Simulation summary

YScMg (Cmcm) | r2SCAN | V_zz(Y): 1.51 ×10²¹ V/m² | Y-site field-gradient asymmetry parameter: 0.44 | V_zz(Sc): 0.32 ×10²¹ V/m² | Sc-site field-gradient asymmetry parameter: 0.74 | absolute value of the nuclear quadrupole coupling constant of scandium: 1.70 MHz | frequency of the uppermost Sc NQR line: 0.343 MHz
AcZnCsF6 (No. 74) | r2SCAN | V_zz(Cs): 7.00 ×10²¹ V/m² | Cs-site field-gradient asymmetry parameter: 0.27 | absolute value of the nuclear quadrupole coupling constant of cesium: 0.581 MHz | frequency of the uppermost Cs NQR line: 0.123 MHz | V_zz(Zn): 5.99 ×10²¹ V/m² | Zn-site field-gradient asymmetry parameter: 0.05
WNb14Sb (No. 65) | r2SCAN | V_zz(W): 28.2 ×10²¹ V/m² | W-site field-gradient asymmetry parameter: 0.13 | V_zz(Sb): 7.29 ×10²¹ V/m² | Sb-site field-gradient asymmetry parameter: 0.89 | absolute value of the nuclear quadrupole coupling constant of antimony: 95.7 MHz | frequency of the uppermost Sb NQR line: 25.8 MHz
C34H28CaN2O8P2 (No. 5) | r2SCAN+rVV10 | V_zz(Ca): 2.22 ×10²¹ V/m² | Ca-site field-gradient asymmetry parameter: 0.40 | absolute value of the nuclear quadrupole coupling constant of calcium: 2.19 MHz | frequency of the uppermost Ca NQR line: 0.462 MHz | V_zz(P): -7.11 ×10²¹ V/m² | P-site field-gradient asymmetry parameter: 0.50